First-principles data

tetragonal Pd3Al [I4/mmm]; r²SCAN; net magnetic moment: 0.00 μB per formula unit
YMn2O4 [I41/a]; r2SCAN+rVV10 (remark: not the ground state); net magnetic moment: 7.00 μB/formula unit
orthorhombic CsCoGeO4 [Pna2_1]; r2SCAN+U; total magnetic moment: 0.00 μB/formula unit
Ge2Po [Cmcm]; r2SCAN+D4; total magnetic moment: 0.00 μB/formula unit
orthorhombic silicon(IV) oxide (SiO2) [Cmc2_1]; r2SCAN+rVV10; total spin moment per formula unit: 0.00 μB
hexagonal ReBe2 [P6_3/mmc]; r²SCAN; magnetic moment: 0.00 μB per formula unit
PbZrF6 [Pmma]; r2SCAN+rVV10; net moment per formula unit: 0.00 μB
TiMn2Ga4 [I4/mmm]; r²SCAN; total spin moment: 4.94 μB/formula unit
monoclinic V6C5 [C2/m]; PBE; net magnetic moment: 0.00 μB/formula unit
monoclinic Fe2Au4Pd3 [C2/m]; BLYP (remark: another spin order may be lower); magnetic moment: 6.95 μB per formula unit
tetragonal NpGe3 [P4/mmm]; HSE06; magnetic moment: 0.00 μB/formula unit
orthorhombic CrCu5 [Cmmm]; HSE06; magnetic moment: 0.00 μB/formula unit
monoclinic Rb4PdC16Br6 [Cm]; r2SCAN+rVV10; net magnetic moment: 0.00 μB/formula unit
tetragonal NpCuPO [P4/nmm]; HISS (remark: other calculations of this phase find no net moment); total magnetic moment per formula unit: 3.00 μB
rhombohedral RhCo [R-3m]; rSCAN (remark: another spin order may be lower); total magnetic moment per formula unit: 2.74 μB
BiInTa2O8 [P-1]; r²SCAN; total spin moment: 0.00 μB per formula unit